* rhombohedral NaNiAsO4 (R-3, no. 148), neutral O vacancy: GGA-PBEsol ΔM_tot per vacancy 0.00 μB
* beta-dizirconium oxide phosphate, neutral O vacancy: r²SCAN ΔM_tot per vacancy 0.00 μB
* cubic Sr3B2N4 (Pm-3m, no. 221), neutral N vacancy: r²SCAN (remark: unsure) ΔM_tot per vacancy 0.00 μB
* orthorhombic ordered CuIn0.5Ga0.5Se2 (Pmn2_1, no. 31), neutral Cu vacancy: r²SCAN ΔM_tot per vacancy 0.00 μB
* monoclinic Co3In2O8 (C2/m, no. 12), neutral O vacancy: r²SCAN ΔM_tot per vacancy -0.10 μB
* hexagonal PbBe3Al2O7 (P6_3mc, no. 186), neutral O vacancy: r²SCAN ΔM_tot per vacancy 0.00 μB